Computed values

Within hybrid DFT (HSE06), VTa2S6 (C2/m) is found to have a calculated band gap of 0.26 eV. Within r2SCAN + SOC, ZnCoMn (I4mm) is found to have an orbital moments (spins along c, Co) of 0.046 μB and an orbital moments (spins along a, Co) of 0.055 μB.